Simulation summary

Task: estimate the r2SCAN result for SrNp₂N₄ [I4₁/amd].
Answer: formation energy per atom -1.4 eV/atom

Task: estimate the r2SCAN+U result for MnWF6 [R-3].
Answer: formation energy per atom -2.8 eV/atom